Computed values

compound; space group; case; functional; remark; result; measured
Mo4Se7Te; Cm; +2% uniaxial strain along [001]; PET-OMat-S+D3(BJ) (machine-learned potential); -; "E_strain 3.804 meV/atom; uniaxial stress σ (positive in tension) 2.890 GPa"; -
clausthalite (PbSe); -; +1.2% axial strain in the [001] direction; PBEsol; -; "E_strain 1.614 meV/atom; uniaxial stress σ (positive in tension) 1.515 GPa"; -
ZB GaAs; -; -1.5% axial strain in the [001] direction; PBE; -; "E_strain 1.247 meV/atom; uniaxial stress σ (positive in tension) -1.101 GPa; harmonic mean of the directional hole effective masses 0.057 m_e"; unstrained GaAs (F-43m): hole mass 0.5 m_e (averaged)
antifluorite Li2S; -; -1% axial strain in the [111] direction; PBEsol; -; "E_strain 0.471 meV/atom; uniaxial stress σ (positive in tension) -0.826 GPa"; -
chalcopyrite-type LiPN2; -; +2% strain along [100], no Poisson relaxation; MACE-MPA-0 (machine-learned potential); -; "E_strain 2.951 meV/atom; uniaxial stress σ (positive in tension) 4.952 GPa"; -
wurtzite ZnS; -; +0.75% isotropic strain within the (0001) plane; PET-OMAD-S (machine-learned potential); -; "E_strain 1.021 meV/atom; ⟨σ∥⟩ (tension positive) 1.108 GPa"; -
rutile IrO2; -; -1.5% isotropic strain within the (100) plane; MACE-MPA-0 (machine-learned potential); -; "E_strain 3.703 meV/atom; ⟨σ∥⟩ (tension positive) -3.529 GPa"; -
body-centered tetragonal In; -; +1.5% isotropic strain within the (110) plane; PBE; doubtful; E_strain 2.200 meV/atom; -
AlB3N4; P-4m2; -2.25% biaxial strain in the (100) plane; MACE-MPA-0 (machine-learned potential); -; "E_strain 16.48 meV/atom; ⟨σ∥⟩ (tension positive) -17.40 GPa"; -
antifluorite Rb2Te; -; -2% axial strain in the [001] direction; r2SCAN; -; "E_strain 0.993 meV/atom; uniaxial stress σ (positive in tension) -0.297 GPa"; -
TiSiC2; P-4m2; -2% isotropic strain within the (110) plane; PBE; -; "E_strain 7.377 meV/atom; ⟨σ∥⟩ (tension positive) -5.151 GPa"; -
3C-GaP; -; -1.5% isotropic strain within the (001) plane; PET-OMAD-S (machine-learned potential); -; "E_strain 3.612 meV/atom; ⟨σ∥⟩ (tension positive) -1.923 GPa"; -
InGaAlP3; P3m1; +2.4% uniaxial strain along [0001], other dimensions held; GFN1-xTB (tight binding); -; "E_strain 5.447 meV/atom; uniaxial stress σ (positive in tension) 3.090 GPa"; -
KLaS2; R-3m; +4.5% biaxial strain parallel to (0001), zero out-of-plane strain; PBEsol; -; "E_strain 35.74 meV/atom; ⟨σ∥⟩ (tension positive) 4.212 GPa"; -
α-Ta2C; P-3m1; +3% uniaxial strain along [0001], other dimensions held; MACE-MPA-0 (machine-learned potential); -; "E_strain 18.41 meV/atom; uniaxial stress σ (positive in tension) 13.41 GPa"; -
ZB InP; -; +1.5% biaxial strain parallel to (111), zero out-of-plane strain; PBEsol; -; "E_strain 5.576 meV/atom; ⟨σ∥⟩ (tension positive) 2.267 GPa"; -